Calculated properties

Calculations on Ag3Cd3Ga11Te20 in R3 (temperature: 300) with r2SCAN+rVV10 yield a lattice thermal conductivity along c at 300 K by the Boltzmann equation in r2SCAN of 0.42 W/(m K).

With r2SCAN+rVV10, we obtain for AuSi₂P₃ in Cc (temperature: 300) a lattice thermal conductivity along c at 300 K by the Boltzmann equation in r2SCAN of 7.27 W/(m K).